First-principles data

Co6TiZr5 (C2/m, no. 12) by r2SCAN => largest local spin moment inside an integration sphere 1.23 μ_B
InS5Sr2Ti (Cmc21, no. 36) by r2SCAN => largest local spin moment inside an integration sphere 0.80 μ_B, average spin splitting within 1 eV below the valence band maximum 0.001 eV, average spin splitting within 1 eV above the conduction band minimum 0.005 eV, energy by which the best altermagnetic configuration is favored over the best non-altermagnetic one -0.1 meV per magnetic atom
GdMoO5 (P21/c, no. 14) by r2SCAN => largest local spin moment inside an integration sphere 6.85 μ_B, energy by which the best altermagnetic configuration is favored over the best non-altermagnetic one -0.9 meV per magnetic atom
CrLaS3 (Pnma, no. 62) by r2SCAN => largest local spin moment inside an integration sphere 2.73 μ_B
Cr4GaV (C2/m, no. 12) by r2SCAN => largest local spin moment inside an integration sphere 2.53 μ_B
Mn13Si3 (P4mm, no. 99) by r2SCAN => largest local spin moment inside an integration sphere 3.63 μ_B
CoLi4O6Po (C2, no. 5) by r2SCAN+U => largest local spin moment inside an integration sphere 2.62 μ_B
Na3Np2SbTe6 (C2/m) by r2SCAN+rVV10 => largest local spin moment inside an integration sphere 3.85 μ_B
C6H14ClEuN10O7 (P-1) by r2SCAN+rVV10 => largest local spin moment inside an integration sphere 6.00 μ_B
Cr6GaGe5Sc (Pm, no. 6) by r2SCAN => largest local spin moment inside an integration sphere 2.69 μ_B, energy by which the best altermagnetic configuration is favored over the best non-altermagnetic one -67 meV per magnetic atom
Ca2Ge4Ir3Mn (P-4m2, no. 115) by r2SCAN => largest local spin moment inside an integration sphere 3.60 μ_B
Fe4MoPt5 (P4/mmm, no. 123) by r2SCAN => largest local spin moment inside an integration sphere 3.29 μ_B
PbCuCoF6 (C2/c) by r2SCAN+U => largest local spin moment inside an integration sphere 2.62 μ_B
B2FeNb2 (P4/mbm, no. 127) by r2SCAN => largest local spin moment inside an integration sphere 2.34 μ_B, average spin splitting within 1 eV below the valence band maximum 0.037 eV, average spin splitting within 1 eV above the conduction band minimum 0.060 eV, maximum current spin polarization 0.0 %, energy by which the best altermagnetic configuration is favored over the best non-altermagnetic one 19 meV per magnetic atom
MnPd3Zn2 (P4/mmm, no. 123) by r2SCAN => largest local spin moment inside an integration sphere 4.14 μ_B
Nb5VSn2 (P-4m2) by r2SCAN => largest local spin moment inside an integration sphere 1.57 μ_B
Co2PdSc4 (R-3m, no. 166) by r2SCAN => largest local spin moment inside an integration sphere 0.89 μ_B
LaGdO2I2 (P4mm) by r2SCAN+rVV10 => largest local spin moment inside an integration sphere 6.86 μ_B
CoIr3 (C2/m, no. 12) by r2SCAN => largest local spin moment inside an integration sphere 1.96 μ_B
Ba7Bi2InO2 (I4/mmm, no. 139) by r2SCAN+rVV10 => largest local spin moment inside an integration sphere 0.27 μ_B
NiSn2Ti6 (P-62m, no. 189) by r2SCAN => largest local spin moment inside an integration sphere 0.80 μ_B
Mn2Pd3Pt3 (Pmmm, no. 47) by r2SCAN => largest local spin moment inside an integration sphere 4.12 μ_B
Zr2CoSi (P21/m) by r2SCAN => largest local spin moment inside an integration sphere 0.84 μ_B
CuFeNNi2 (P4/mmm, no. 123) by r2SCAN => largest local spin moment inside an integration sphere 2.50 μ_B